DFT results

C4 Hg1 N4 S4 Sr1 (space group I222); DFT (r2SCAN); static dielectric constant 6.9
cubic ThO2, (001) in-plane biaxial strain of -2%; DFT (PBEsol); static dielectric constant 18.3 [observed: unstrained ThO2 (Fm-3m): static permittivity 18.9 (298 K)]